trigonal Sb₂Te(0001) on a CrB-type nickel monoboride (111) substrate by r2SCAN+rVV10 -> ideal work of separation 1.04 J/m^2, shortest interatomic distance across the interface 2.30 Å, contact potential across the interface -1.13 eV
Fm-3m Pt(100) on Pmc21 AlGaN2(010) [wurtzite (10-10)] by r2SCAN+rVV10 (remark: this method failed a lab check: work of separation) -> ideal work of separation 3.00 J/m^2
cubic zinc selenide (110) on a tetragonal zinc silicon arsenide (110) substrate by r2SCAN+rVV10 -> work of separation W_sep 1.34 J/m^2, shortest interatomic distance across the interface 2.37 Å, potential energy step across the interfacial dipole layer -0.12 eV
tetragonal tungsten monoboride (001) on a cubic gallium arsenide (110) substrate by r2SCAN+rVV10 (remark: this method failed a lab check: work of separation) -> ideal work of separation 1.66 J/m^2
tetragonal tantalum dioxide (100) on a cubic gallium nitride (110) substrate by r2SCAN+rVV10 (remark: this method failed a lab check: work of separation) -> ideal work of separation 1.55 J/m^2
P6/mmm YSi2(11-20) on P-4m2 InGaSb2(100) [zincblende (110)], fit 3 by r2SCAN+rVV10 (remark: this method failed a lab check: work of separation) -> ideal work of separation 0.586 J/m^2
cubic cesium chloride (110) on a double perovskite tricalcium tungstate (101̄) substrate by r2SCAN+rVV10 -> ideal work of separation 0.601 J/m^2, shortest interatomic distance across the interface 2.83 Å, dipole potential step across the interface -1.51 eV
orthorhombic ditungsten carbide (010) on a hexagonal tungsten carbide (112̄0) substrate by r2SCAN+rVV10 -> ideal work of separation 5.82 J/m^2, shortest interatomic distance across the interface 2.07 Å, contact potential across the interface -0.06 eV
orthorhombic silicon diselenide (110) on an orthorhombic germanium selenide (100) substrate by r2SCAN+rVV10 -> ideal work of separation 0.201 J/m^2, shortest interatomic distance across the interface 3.35 Å, dipole potential step across the interface -0.155 eV
orthorhombic SrGa₂Te₄(010) on an orthorhombic TaVO₅(010) substrate by r2SCAN+rVV10 -> ideal work of separation 0.67 J/m^2, shortest interatomic distance across the interface 2.45 Å, dipole potential step across the interface -1.85 eV
Fd-3m ScNi2(111) on P63/mmc Tc(0001) by r2SCAN+rVV10 -> ideal work of separation 4.88 J/m^2, shortest interatomic distance across the interface 2.53 Å, contact potential across the interface 0.07 eV
P63/mmc MoSe2(0001) on F-43m CdSe(111)A by r2SCAN+rVV10 -> ideal work of separation 0.20 J/m^2, shortest interatomic distance across the interface 3.18 Å, dipole potential step across the interface 0.12 eV
F-43m CdSe(110) on F-43m CdS(110) by r2SCAN+rVV10 -> ideal work of separation 1.07 J/m^2, shortest interatomic distance across the interface 2.52 Å
hexagonal BaAgSb(0001) on a rhombohedral lithium cobalt oxide (0001) substrate by r2SCAN+rVV10 -> ideal work of separation 1.13 J/m^2, shortest interatomic distance across the interface 2.62 Å, dipole potential step across the interface 0.33 eV
hexagonal boron nitride (0001) on a hexagonal gallium(II) sulfide (0001) substrate by r2SCAN+rVV10 -> ideal work of separation 0.295 J/m^2, shortest interatomic distance across the interface 3.17 Å, dipole potential step across the interface -0.140 eV
monoclinic Nb₆C₅(111̄) on an orthorhombic BaPdS₂(110) substrate by r2SCAN+rVV10 (remark: this method failed a lab check: work of separation) -> ideal work of separation 2.42 J/m^2
P4/nmm Bi2OS2(001) on P-3m1 SrMg2As2(0001) by r2SCAN+rVV10 -> ideal work of separation 0.63 J/m^2, shortest interatomic distance across the interface 2.59 Å
hexagonal tungsten diselenide (0001) on a tetragonal AlInP₂(001) [zincblende (100)] substrate, coincidence cell 4 by r2SCAN+rVV10 -> ideal work of separation 0.342 J/m^2, shortest interatomic distance across the interface 3.01 Å, dipole potential step across the interface -0.364 eV
rhombohedral RbLuSe₂(101̄4) on an orthorhombic indium monosulfide (010) substrate by r2SCAN+rVV10 -> ideal work of separation 0.84 J/m^2, shortest interatomic distance across the interface 2.69 Å, dipole potential step across the interface -2.33 eV
hexagonal nickel antimonide (101̄1) on a rock-salt magnesium oxide (100) substrate by r2SCAN+rVV10 (remark: this method failed a lab check: work of separation) -> ideal work of separation 1.04 J/m^2
F-43m YPtSb(110) on Pnma La2TiO5(001), fit 2 by r2SCAN+rVV10 -> ideal work of separation 1.27 J/m^2, shortest interatomic distance across the interface 2.18 Å, dipole potential step across the interface 0.977 eV
rhombohedral Ba₃As₂O₈(011̄2) on a tetragonal zinc fluoride (100) substrate by r2SCAN+rVV10 -> ideal work of separation 1.08 J/m^2, shortest interatomic distance across the interface 1.91 Å, dipole potential step across the interface -1.56 eV
AgMg(110) on Al-terminated Nb₂AlC(0001) (211 MAX structure) by r2SCAN+rVV10 -> ideal work of separation 2.33 J/m^2, work of adhesion (lesser of the work of separation and twice the metal surface energy) 2.18 J/m^2, θc 0 °, interface spacing 2.28 Å
I-42d AgGaTe2(101) on I4/mcm BaTe2(100) by r2SCAN+rVV10 -> ideal work of separation 0.51 J/m^2, shortest interatomic distance across the interface 2.74 Å, dipole potential step across the interface 0.42 eV
hexagonal niobium nitride (101̄2) on a sulvanite-type copper tantalum telluride (100) substrate by r2SCAN+rVV10 (remark: this method failed a lab check: work of separation) -> ideal work of separation 1.97 J/m^2
Ibam Ti6Ge5(110) on P63/mmc V2AlC(0001) by r2SCAN+rVV10 -> ideal work of separation 4.51 J/m^2, shortest interatomic distance across the interface 2.37 Å, contact potential across the interface -0.427 eV
Pm-3n W(100) on P4/mbm Hf3Ge2(100) by r2SCAN+rVV10 -> ideal work of separation 4.75 J/m^2, shortest interatomic distance across the interface 2.52 Å, contact potential across the interface 1.65 eV
cubic iridium(111) on a hexagonal beryllium oxide (0001)A substrate by r2SCAN+rVV10 (remark: this method failed a lab check: work of separation) -> ideal work of separation 1.17 J/m^2
Bi(0001) on TiO2(101) (rutile structure) by r2SCAN+rVV10 (remark: this method failed a lab check: a work of adhesion's change between two substrates) -> ideal work of separation 0.330 J/m^2, work of adhesion (lesser of the work of separation and twice the metal surface energy) 0.331 J/m^2, θc 86.2 °
cubic lead telluride (110) on a cubic germanium(110) substrate, coincidence cell 2 by r2SCAN+rVV10 -> ideal work of separation 0.895 J/m^2, shortest interatomic distance across the interface 2.65 Å, dipole potential step across the interface -0.589 eV
R-3m Bi2Te3(0001) on P42/mnm FeGa3(111) by r2SCAN+rVV10 -> ideal work of separation 0.794 J/m^2, shortest interatomic distance across the interface 2.59 Å, dipole potential step across the interface 0.767 eV
tetragonal lanthanum copper oxyselenide (102) on an orthorhombic lanthanum yttrium oxide (100) substrate by r2SCAN+rVV10 -> ideal work of separation 1.11 J/m^2, shortest interatomic distance across the interface 2.26 Å, dipole potential step across the interface 0.53 eV